BeAg2PbTe4 in I-42m was studied in GGA-PBEsol, where its cell volume equals 481.3 Å³, its number of atoms in the cell equals 16 and its volume per atom equals 30.08 Å³.
Within r2SCAN+D4, PtSeS in P3m1 is found to have a cell volume (3 atoms) of 60.30 Å³ and a volume per atom of 20.10 Å³.
Within GGA-PBE, ordered BaZr0.5Ti0.5O3 in P4/mmm is found to have a cell volume of 142.0 Å³ and a number of atoms in the cell of 10.
Within WC, AuAg in Pm-3m is found to have a cell volume (2 atoms) of 34.26 Å³.
In3Sc2Os in P4/mmm was studied in r2SCAN+SOC, where its cell volume (Z = 1) equals 132.7 Å³ and its volume per atom equals 22.11 Å³.
RbCu3S2 in C2/m was studied in r²SCAN, where its cell volume (Z = 4) equals 446.7 Å³.
HgIBr in Pmn21 was studied in r2SCAN+D4, where its cell volume equals 224.9 Å³ and its number of atoms in the cell equals 6.
Mg9GaO8 in P-3m1 was studied in r²SCAN, where its cell volume (18 atoms) equals 184.3 Å³ and its volume per atom equals 10.24 Å³.
Within SG4, PbAl2S4 in I422 is found to have a cell volume (Z = 2) of 310.4 Å³.
CO2 in Pbcn was studied in r2SCAN+D3(BJ)-ATM, where its cell volume equals 172.6 Å³, its number of atoms in the cell equals 12 and its volume per atom equals 14.38 Å³.
Within MACE-MPA-0 (machine-learned potential), La4Ge2SSe in Cmmm is found to have a cell volume of 461.5 Å³ and a number of formula units Z of 2.
Within CHGNet 0.3.0 (machine-learned potential), K2NaInF6 in Fm-3m is found to have a cell volume of 664.8 Å³, a number of formula units Z of 4 and a volume per atom of 16.62 Å³.
Y3RuZn2 in P4/mmm was studied in r²SCAN, where its cell volume (6 atoms) equals 129.8 Å³ and its volume per atom equals 21.63 Å³.
LaCr4N4 in I4/m was studied in r²SCAN, where its cell volume (18 atoms) equals 201.4 Å³.
YSb5O12 in R-3m was studied in r²SCAN, where its cell volume (hexagonal axes, 54 atoms) equals 731.7 Å³.
Within HSE, Cu2Te2S in C2/m is found to have a cell volume (20 atoms) of 458.0 Å³.
Within r²SCAN, VNiP in Pnma is found to have a cell volume of 140.0 Å³, a number of atoms in the cell of 12 and a volume per atom of 11.67 Å³.
Within PET-MAD-S 1.6 (machine-learned potential), Cd3HgO4 in Pm-3m is found to have a cell volume of 106.6 Å³ and a number of formula units Z of 1.
MgZnO2 in P3m1 was studied in PET-OMAD-S (machine-learned potential), where its cell volume equals 94.93 Å³ and its number of formula units Z equals 2.
Within r²SCAN, LaAlSi in I41md is found to have a cell volume (Z = 4) of 275.9 Å³.
Within r²SCAN, ErCuAl in P-62m is found to have a cell volume (Z = 3) of 166.6 Å³ and a volume per atom of 18.52 Å³.
Within LDA, MnAl in Pm-3m is found to have a cell volume of 23.97 Å³ and a number of atoms in the cell of 2.
Zr2Ta2AgAu in P4mm was studied in SOGGA11, where its cell volume equals 117.5 Å³ and its number of formula units Z equals 1.
Zn2P2S6 in C2/m was studied in r2SCAN+rVV10, where its cell volume equals 395.0 Å³ and its number of atoms in the cell equals 20.
La9MgIn2 in P4/mmm was studied in r²SCAN, where its cell volume equals 397.6 Å³, its number of atoms in the cell equals 12 and its volume per atom equals 33.13 Å³.
Within LDA, Au5Cu in P-62m is found to have a cell volume of 95.93 Å³ and a number of atoms in the cell of 6.
Within r2SCAN+rVV10, CsGeBr3 in Pmn21 is found to have a cell volume (20 atoms) of 745.6 Å³.
Within r2SCAN+rVV10, CsAgZrTe3 in Cmcm is found to have a cell volume of 794.4 Å³ and a number of formula units Z of 4.
Within PET-MAD-S 1.6 (machine-learned potential), ordered AlP0.4As0.6 in R3m is found to have a cell volume (hexagonal axes) of 658.1 Å³ and a number of atoms in the cell of 30.
Within PET-MAD-S 1.6 (machine-learned potential), CaMg2CdTe4 in I4/mmm is found to have a cell volume of 457.5 Å³ and a number of formula units Z of 2.
Within MACE-MPA-0 (machine-learned potential), AlB2-type HfB2 is found to have a cell volume (3 atoms) of 29.95 Å³ and a volume per atom of 9.985 Å³.
SnSi3O8 in Pmm2 was studied in MACE-MPA-0 (machine-learned potential), where its cell volume equals 220.8 Å³ and its number of formula units Z equals 2.